Simulation summary

| compound | symmetry | case | theory | remark | result |
|---|---|---|---|---|---|
| YGaSi | Imma | - | r2SCAN | - | interband ε2 averaged over 800–2500 nm 39 |
| PdPtTe | C2/m | - | r2SCAN+rVV10 | - | calculated band gap in the presence of spin-orbit coupling 0.00 eV |
| FePd₄Au₃ | P4/mmm | - | r2SCAN | - | average QTAIM atomic volume of Fe 10.4 Å^3; average QTAIM atomic volume of Pd 15.6 Å^3; average QTAIM atomic volume of Au 17.5 Å^3 |
| ordered CdSe₀.₅S₀.₅ | P4̄m2 | - | r2SCAN+rVV10 | - | highest lattice vibrational frequency 289 cm-1; ωLO,max at Γ 284 cm-1; mean phonon frequency 149 cm-1; equivalent Debye temperature for the first phonon frequency moment 286 K; width of the largest phonon bandgap 45 cm-1; E_ZPE 27.7 meV per atom |
| AgInSn | Cm | - | r2SCAN | - | optical dielectric constant (real part, 633 nm) -22; imaginary dielectric function ε2(633 nm) 28 |
| amorphous germanium-antimony-selenium (28 at.% Ge, 39 at.% Sb and 33 at.% Se) | - | - | r2SCAN+rVV10 | a learned potential made the glass | harmonic heat capacity at 500 K 0.262 kJ/(kg K); harmonic heat capacity at 600 K 0.263 kJ/(kg K) |
| Sr2RuZn6 | P-3m1 | - | r2SCAN | - | 450 nm reflectance 62 %; 550 nm reflectance 61 %; 633 nm reflectance 62 %; 650 nm reflectance 62 % |
| TlCuO | C2/c | - | r2SCAN+U | - | total magnetic moment per atom 0.00 μ_B/atom |
| MgSnSb₂ | I4̄2d | - | HSE06 + SOC | - | 600 K thermoelectric power (TEP) without doping -355 μV/K; 900 K thermoelectric power (TEP) without doping -182 μV/K |
| ordered BeSiAs₀.₅P₁.₅ | C2 | p-type transport | r2SCAN + SOC | - | Seebeck coefficient at 600 K and a carrier concentration of 1e+18 cm⁻³ 625 μV/K; Seebeck coefficient at 600 K and a carrier concentration of 1e+19 cm⁻³ 428 μV/K; Seebeck coefficient at 600 K and a carrier concentration of 1e+20 cm⁻³ 239 μV/K; Seebeck coefficient at 600 K and a carrier concentration of 1e+21 cm⁻³ 88 μV/K |
| ReTe2Cl12 | P-1 | -1.2% uniaxial strain along [001] | HSE06 | - | maximum local spin moment 2.547 Bohr magnetons |
| Na(110)/MoP(101̄0) stack, lattice match 3 | - | - | r2SCAN+rVV10 | - | separation work 1.67 J m-2; minimum interfacial distance 2.81 Å; Φ(Na) − Φ(MoP) -2.52 eV |
| SrLaGe₂ | Pmc2₁ | - | r2SCAN | - | local magnetic moment on Sr 0.06 Bohr magnetons; local magnetic moment on La 0.16 Bohr magnetons |
| Sc₂Cu₇ | R3̄m | - | r2SCAN | - | spectral position of the reflectivity minimum 480 nm; reflectance at the local minimum of the reflection spectrum 45 % |
| cubic Mg₃As₂ | Ia3̄ | magnesium vacancy | r2SCAN with HSE06 band edges | - | double acceptor level (-/2-) above Ev 0.93 eV; double acceptor level (-/2-) below Ec 1.12 eV |
| AuSnSb₂ | Cmmm | - | r2SCAN+rVV10 | - | bare intraband plasma frequency ħω_p 8.34 eV; unscreened plasma energy (minimum over polarisation directions) 8.10 eV; lowest-energy plasmon 14.63 eV; negative of the ratio of the real to the imaginary part of the permittivity at 633 nm 2.1; solar absorptance αs (opaque) 13 %; T_lum (film thickness 10 nm) 17 % |
| Ba₃Ti₂O₇ | I4/mmm | - | HSE06 | - | calculated band-gap energy 3.39 eV |
| SrAgScSe₂S | Cmcm | - | r2SCAN | - | V/N 23.1 Å³/atom |
| ordered Mo₀.₅W₀.₅Cr₂ | F4̄3m | 1 + 1 superlattice | SCAN | - | density of states within about 0.4 eV of the Fermi energy 1.209 states/eV per atom |
| a-Al₁₉.₆Y₁₁.₂Si₇.₇O₆₁.₅ | - | - | HSE06 | a learned potential made the glass | calculated gap with tail states 5.537 eV |
| Ba₅Sb₄ (001) surface | Cmce | terminated by 2 Ba, with Sb beneath | r2SCAN+rVV10 | - | surface energy per unit area 0.53 J m-2 |
| Y₃Mg₃Pt₂Al | P6̄2m | - | r2SCAN | - | plasma frequency 3.80 eV; root-mean-square Fermi velocity 4.10 ×10⁵ m/s; electrical resistivity times electron MFP 15.7 ×10⁻¹⁶ Ω m²; plasma frequency along the direction where it is lowest 2.57 eV; highest plasma frequency ωp in any direction 5.49 eV; ρ × λ (best axis) 8.06 ×10⁻¹⁶ Ω m² |
| DyFeO₃ | Pnma | at 300 K | r2SCAN+U | - | lattice thermal conductivity (kL) 5.6 W m-1 K-1; isotopically pure κph 5.6 W m-1 K-1; lattice thermal conductivity κL for 100 nm grains 3.6 W m-1 K-1; thermal diffusivity due to phonons 1.9 mm²/s; volumetric heat capacity at constant volume 2.93 MJ/(m³ K); heat-capacity-weighted phonon–phonon linewidth in per cent of frequency 2.4 |
| Ba₃Al₂As₄ | Pnma | - | r2SCAN and r2SCAN+rVV10 | - | high-frequency dielectric constant ε∞ 8.52; phonon contribution to the static permittivity 9.24; index of refraction 2.92; Δn 0.100; sub-gap reflectivity R 0.240; electronic polarizability αe 44.5 Å³ per formula unit |
| a-Y₃₂.₆Hf₃.₅Ti₂.₇O₆₁.₂ | - | - | r2SCAN+rVV10 | a learned potential made the glass | ρ 5.523 g/cc; modulus of elasticity in tension 123.583 GPa; average cation coordination number 6.262; mean bond length ⟨d⟩ 2.255 Å; formation energy -3.799 eV atom⁻¹ |
| CaTi2O4-type MgCr₂O₄ | - | - | RPBE | - | isotropic shear modulus 84.5 GPa; isotropic Young's modulus 217 GPa; effective isotropic Poisson ratio 0.284; second-order elastic constant C11 315 GPa; second-order elastic constant C12 103 GPa; second-order elastic constant C13 65.0 GPa |
| KSrInAs₂ | C2/m | - | r2SCAN + SOC | - | spin-orbit splitting energy Δ0 of the valence band 0.15 eV; spin splitting ΔEVB 0.00 meV; linear spin-splitting coefficient for holes 0.00 eV Å; conduction-band spin splitting 0.00 meV; spin-splitting parameter α of the conduction band 0.00 eV Å |
| K₂PdRh₂O₆ | C2/m | - | r2SCAN | - | Pd–O nearest-neighbor distance 2.04 Å; Rh–O nearest-neighbor distance 2.05 Å; K–O nearest-neighbor distance 2.67 Å |
| La₂MgIr₃Ga₄ | P4̄m2 | - | r2SCAN | - | E_form -0.70 eV atom⁻¹ |
| HfZr3C3N | R3m | - | r2SCAN | - | spectral position of the reflectivity minimum 660 nm; reflectance at the local minimum of the reflection spectrum 28 % |
| SrAg₂S₂ | P3̄m1 | - | LDA (VWN) | - | effective mass of electrons 0.13 m_0 |
| Mg₂RhPd | P4/mmm | - | r2SCAN | - | Mg–Rh nearest-neighbor distance 2.67 Å; Mg–Pd nearest-neighbor distance 2.73 Å |